Simulation summary

1. hexagonal Cs₂NbTe₅Ti₂ [P6̄m2]: PBEsol+DMFT at 600 K with a fixed double counting share of the density of states projected onto magnetic ions at the poorer gap edge in dynamical mean-field theory (0 if there is no gap or a wide band sets it) 0.00 %
2. HfNbMnFe3 [R3m], double counting: fixed, bands: r2scan, kelvin: 600: r²SCAN+DMFT at 600 K with a fixed double counting share of the density of states projected onto magnetic ions at the poorer gap edge in dynamical mean-field theory (0 if there is no gap or a wide band sets it) 0.00 %
3. cubic FeNi₇ [Fm3̄m]: r²SCAN+DMFT at 600 K with a fixed double counting share of the density of states projected onto magnetic ions at the poorer gap edge in dynamical mean-field theory (0 if there is no gap or a wide band sets it) 0.00 %
4. orthorhombic ordered Hf₀.₇₅Ti₀.₂₅N [Cmmm], double counting: following, bands: pbesol, kelvin: 600: PBEsol+DMFT at 600 K share of the density of states projected onto magnetic ions at the poorer gap edge in dynamical mean-field theory (0 if there is no gap or a wide band sets it) 0.00 %
5. cubic Al₂BFe₆ [Fm3̄m], double counting: fixed, bands: r2scan, kelvin: 600: r²SCAN+DMFT at 600 K with a fixed double counting share of the density of states projected onto magnetic ions at the poorer gap edge in dynamical mean-field theory (0 if there is no gap or a wide band sets it) 0.00 %
6. orthorhombic MnMoN [Pmn2₁], double counting: following, bands: r2scan, kelvin: 600: r²SCAN+DMFT at 600 K share of the density of states projected onto magnetic ions at the poorer gap edge in dynamical mean-field theory (0 if there is no gap or a wide band sets it) 0.00 %
7. tetragonal Al₈Fe₄Lu [I4/mmm], u: 6.1, double counting: fixed, bands: pbesol, kelvin: 600: PBEsol+DMFT at 600 K with U = 6.1 eV and a fixed double counting share of the density of states projected onto magnetic ions at the poorer gap edge in dynamical mean-field theory (0 if there is no gap or a wide band sets it) 0.00 %
8. CaLuMn4Si4 [P4/mmm], double counting: fixed, kelvin: 600: r²SCAN+DMFT at 600 K with a fixed double counting share of the density of states projected onto magnetic ions at the poorer gap edge in dynamical mean-field theory (0 if there is no gap or a wide band sets it) 0.00 %
9. trigonal Co₃Ga₄Li₃ [P3̄], double counting: fixed, bands: r2scan, kelvin: 600: r²SCAN+DMFT at 600 K with a fixed double counting share of the density of states projected onto magnetic ions at the poorer gap edge in dynamical mean-field theory (0 if there is no gap or a wide band sets it) 0.00 %
10. orthorhombic Ge₄V₅ [Pnma], double counting: fixed, bands: pbesol, kelvin: 600: PBEsol+DMFT at 600 K with a fixed double counting share of the density of states projected onto magnetic ions at the poorer gap edge in dynamical mean-field theory (0 if there is no gap or a wide band sets it) 0.00 %
11. monoclinic Cr₂H₅Mn₃ [C2/m], double counting: fixed, bands: r2scan, kelvin: 600: r²SCAN+DMFT at 600 K with a fixed double counting share of the density of states projected onto magnetic ions at the poorer gap edge in dynamical mean-field theory (0 if there is no gap or a wide band sets it) 0.00 %
12. LuFe2 [P63/mmc]: r²SCAN+DMFT at 600 K with a fixed double counting share of the density of states projected onto magnetic ions at the poorer gap edge in dynamical mean-field theory (0 if there is no gap or a wide band sets it) 0.00 %
13. rhombohedral Al₄MnNi₃ [R3̄m], double counting: fixed, bands: pbesol, kelvin: 600: PBEsol+DMFT at 600 K with a fixed double counting share of the density of states projected onto magnetic ions at the poorer gap edge in dynamical mean-field theory (0 if there is no gap or a wide band sets it) 0.00 %, DMFT average long-lived local moment per Mn atom 3.47 Bohr magnetons
14. orthorhombic Co₅P₃Sr [Cmcm], double counting: fixed, bands: r2scan, kelvin: 600: r²SCAN+DMFT at 600 K with a fixed double counting share of the density of states projected onto magnetic ions at the poorer gap edge in dynamical mean-field theory (0 if there is no gap or a wide band sets it) 0.00 %
15. cubic Fe₇Mn [Fm3̄m]: r²SCAN+DMFT at 600 K with a fixed double counting share of the density of states projected onto magnetic ions at the poorer gap edge in dynamical mean-field theory (0 if there is no gap or a wide band sets it) 0.00 %
16. monoclinic MgN₄Ti₂V [P2/c], double counting: following, kelvin: 600: PBEsol+DMFT at 600 K share of the density of states projected onto magnetic ions at the poorer gap edge in dynamical mean-field theory (0 if there is no gap or a wide band sets it) 0.00 %